Calculated properties

PBEsol run on ZnSnCl6 (No. 148), at the lattice parameters of CdSnCl6 finished: lowest optical phonon frequency at Γ (imaginary shown as negative) = 48.13 cm-1
r2SCAN run on LaPtAsO6 (P312), on the lattice of LaPtSbO6 finished: lowest optical phonon frequency at Γ (imaginary shown as negative) = 99.12 cm-1, one-third of the trace of the high-frequency dielectric tensor = 4.828, mean long-wavelength refractive index = 2.197, double refraction (n_e − n_o) = -0.309
PBEsol run on Lu6Ga2N (Fm-3m) finished: lowest optical phonon frequency at Γ (imaginary shown as negative) = 23.45 cm-1
PET-OMat-S (machine-learned potential) run on Ag2TiS3 (Cmc21) finished: lowest optical phonon frequency at Γ (imaginary shown as negative) = 27.24 cm-1
PBEsol run on ZnAlSbS (No. 160) finished: lowest optical phonon frequency at Γ (imaginary shown as negative) = 53.85 cm-1
PBEsol run on TiRu2NiAl2 (No. 65), at the lattice parameters of TiRu2RhAl2 finished: lowest optical phonon frequency at Γ (imaginary shown as negative) = 146.9 cm-1
PBEsol run on HfNb3AuIn (P1) finished: lowest optical phonon frequency at Γ (imaginary shown as negative) = 59.30 cm-1
r2SCAN run on SrZn2O3 (No. 71) finished: lowest optical phonon frequency at Γ (imaginary shown as negative) = 95.61 cm-1, one-third of the trace of the high-frequency dielectric tensor = 4.145, mean long-wavelength refractive index = 2.036
r2SCAN run on BeZn4Se5 (No. 82) finished: lowest optical phonon frequency at Γ (imaginary shown as negative) = 82.95 cm-1, basal-plane (⊥ c) lattice thermal conductivity at room temperature = 13.66 W/(m K)
PBEsol run on RhCu2Al2 (No. 156) finished: lowest optical phonon frequency at Γ (imaginary shown as negative) = 135.4 cm-1
PET-OMat-S (machine-learned potential) run on ordered SrAs0.25P2.75 (No. 1), at the lattice parameters of Ba4AsP11 finished: lowest optical phonon frequency at Γ (imaginary shown as negative) = 36.01 cm-1
SevenNet-l3i5+D3(BJ) (machine-learned potential) run on BiSbOS2 (P4/nmm), -1.5% biaxial strain in the (001) plane finished: lowest optical phonon frequency at Γ (imaginary shown as negative) = 31.51 cm-1